First-principles data

We ran r2SCAN on ThCo2P2 in I4/mmm and found that its net magnetic moment is 0.00 μB/formula unit. When SrAl₂Se₄ in I422, no. 97 is calculated with HSEsol, the net magnetic moment is 0.00 μB/formula unit. We ran PBE0 on GdPt in Pnma, no. 62 and found that its net magnetic moment is 7.2 μB/formula unit. When Zr₂Co in I4/mcm, no. 140 is calculated with PBE+D3, the net magnetic moment is 0.00 μB/formula unit. We ran r2SCAN on Li4Mg2AlSi in R-3m and found that its net magnetic moment is 0.00 μB/formula unit. We ran PBE on Mg3CuO4 in P2/m and found that its net magnetic moment is 0.33 μB/formula unit. We ran r2SCAN on Sr₃Hg₂ in P4/mbm, no. 127 and found that its net magnetic moment is 0.00 μB/formula unit. We ran r2SCAN+rVV10 on Ag₂FeSiS₄ in Pc, no. 7 and found that its net magnetic moment is 0.00 μB/formula unit.